Calculations on Cu2Al2Se3S in C2, no. 5 with r2SCAN yield a C46 of 0.2 GPa.
Calculations on CuGeAsSe (11-20) in R3m, no. 160 (t_film = 7.9 Å) with PBEsol yield a VBM depth below vacuum of 5.0 eV.
Calculations on C3H7MnNO7 in P212121 with r²SCAN+U+rVV10 yield an unsigned quadrupole coupling constant (QCC) of Mn of 9.78 MHz and a position of the highest-frequency peak in the manganese NQR spectrum of 2.81 MHz.
Calculations on PdNi3 (10-10) in R-3m, no. 166 (t_film = 3.7 Å) with PBEsol+DMFT yield a largest long-lived d-shell local moment in the paramagnetic state of 0.913 Bohr magnetons and a largest equal-time local magnetic moment of any d shell of 1.070 Bohr magnetons.
Calculations on TiO2(110) [P42/mnm] with a hexagonal NbN(10-11) overlayer, lattice match 4 with r²SCAN+rVV10 yield a shortest film–substrate distance of 1.90 Å and an interface dipole (ID) of -1.52 eV.
Calculations on RhSbS in Pmn21, no. 31 with HSE06 yield a calculated smallest valence-to-conduction band gap at the same k-point of 1.566 eV.
Calculations on Cd 3d5/2 core-level photoemission in stannite-type Cu2CdSnTe4 with HSE06 yield an EB measured from E_VBM of 402.62 eV.
With r²SCAN+U, we obtain for SnVSbO6 in P42nm, no. 102 a ∂Eg/∂p of 21.2 meV/GPa, a calculated volume deformation potential of the band gap aV of -4.53 eV, a calculated slope of the minimum direct gap vs. ln(V/V0) of -4.53 eV, a fractional change in magnetic moment per fractional change in volume of 0.14 and a K of 214 GPa.
Calculations on MgTiF6 in Fm-3m with AM05 yield a calculated E_gap of 4.6 eV.
Calculations on a chlorine dopant on an oxygen site in Ga2GeO5 in Cmcm, no. 63 (Wyckoff site 8f, x = 0, y = 0.05, z = 0.62) with HSE06 (remark: further charges may be stable) yield an ε(+/0) − Ev of 4.53 eV and a donor ionization energy (+/0) of 0.02 eV.
With PBEsol, we obtain for KInO2 in P63/mmc, no. 194 (-1% biaxial strain parallel to (11-20)) a mean atomic volume of 14 A^3/atom.
With r²SCAN+rVV10, we obtain for C6H8Cl2N4S2 in P21/c, no. 14 an enthalpy of formation of -0.2 eV atom⁻¹.